First-principles data

Task: estimate the DFT-r2SCAN result for Pt8CoW2 (space group #12).
Answer: formation energy from the elements -0.20 eV per atom

Q: What does r2SCAN + spin-orbit coupling give for Pd9VHf2 (space group #123)?
A: The spin-only saturation magnetization μ₀M_s is 0.11 T.

Task: estimate the BEEF-vdW result for ScRh2Ag (space group P4/mmm).
Answer: cell volume per atom 16.3 A^3/atom

Q: What does r2SCAN+rVV10 give for C22H24CuN6O10 (space group P-1)?
A: The formation energy from the elements is -0.40 eV per atom.

Q: What does DFT-r2SCAN give for beryllium sulphide (space group #136) (under biaxial strain of +3% in the (001) plane)?
A: The lowest zone-centre optic mode frequency (negative when imaginary) is 90.17 cm-1, the isotropic average of the lattice thermal conductivity tensor at room temperature is 49.56 W/mK, the basal-plane (⊥ c) lattice thermal conductivity at room temperature is 39.12 W/mK, the c-axis κ_lat at room temperature is 70.45 W/mK and the lattice thermal conductivity (κ_xx + κ_yy + κ_zz)/3 at room temperature with one isotope per element is 51.30 W/mK.

Task: estimate the DFT-r2SCAN result for Co2NbZr (space group #11).
Answer: plasma frequency ω_p 3.44 eV, root-mean-square Fermi velocity 3.18 ×10⁵ m/s, figure of merit ρ_0λ 14.3 ×10⁻¹⁶ Ω m², smallest intraband plasma frequency 2.94 eV, ħω_p (max) 3.81 eV and ρλ product along the best axis 12.4 ×10⁻¹⁶ Ω m²

Task: estimate the r2SCAN with HSE06 band edges result for the amorphous HfO2–Zr3In interface (remark: a learned potential made the glass; doubtful).
Answer: Schottky barrier height for holes 4.381 eV

Q: What does r2SCAN+rVV10 give for rock-salt CaO (space group Fm-3m)?
A: The net magnetization is 0.00 Bohr magnetons per atom.